crystal	symmetry	functional	result
NaRbI₂O₆	Pm, no. 6	HSE12s	cell volume V (10 atoms) 186.9 Å³
NbCu₂YSr₂O₈	P4/mmm, no. 123	r2SCAN+U	cell volume V 175.3 Å³; number of formula units Z 1
Ni₃Sb₂As₂	P2₁/c, no. 14	PET-OMat-S (machine-learned potential)	cell volume V 244.1 Å³; number of atoms in the cell 14
Al₂Ag₂STe₃	P1, no. 1	HSE06 hybrid DFT	cell volume V 225.5 Å³; number of formula units Z 1
LiCa2AgI6	R3	DFT (PBEsol)	cell volume V (hexagonal axes) 1031 Å³; number of atoms in the cell 30
Al2CS	P3m1	PBEsol+D3	cell volume V 61.15 Å³; number of atoms in the cell 4
PtIr₂Ti	P4/mmm, no. 123	r2SCAN meta-GGA	cell volume V 57.84 Å³; number of atoms in the cell 4
CuGe₂O₅	Pmma, no. 51	r2SCAN+rVV10	cell volume V 155.0 Å³; number of atoms in the cell 16; volume per atom 9.690 Å³
Cs4Pd2Sn9	I4mm	DFT (PBE)	cell volume V 1267 Å³; number of atoms in the cell 30; volume per atom 42.23 Å³
Pb₂CGe	R3m, no. 160	DFT (PBE)	cell volume V (hexagonal axes, Z = 3) 311.0 Å³; volume per atom 25.92 Å³
AlYO₂S	P4mm, no. 99	DFT (PBEsol)	cell volume V (Z = 1) 71.99 Å³
Co₂TiB₄	Immm, no. 71	r2SCAN meta-GGA	cell volume V 112.5 Å³; number of atoms in the cell 14
CsCl-type CoBe	-	DFT (PBE)	cell volume V 17.40 Å³; number of atoms in the cell 2
full-Heusler BiPd₂Y	-	DFT (PBE)	cell volume V 335.4 Å³; number of formula units Z 4
chlorine (Cl)	Cmce, no. 64	PET-MAD-S 1.6+D3(BJ) (machine-learned potential)	cell volume V (8 atoms) 212.4 Å³; volume per atom 26.55 Å³
Pd₂CaP₄	I4/mmm, no. 139	WC	cell volume V 262.7 Å³; number of atoms in the cell 14; volume per atom 18.76 Å³